Calculated properties

formula & space group & system & theory & strain perpendicular to the (110) plane [%] \\
\hline
MgS & P42/mnm & -1% biaxial strain in the (110) plane & r2SCAN & 1.007 \\
Rb2MoOCl5 & I4mm, tetragonal & +2% biaxial strain parallel to (110) & r2SCAN & -1.932 \\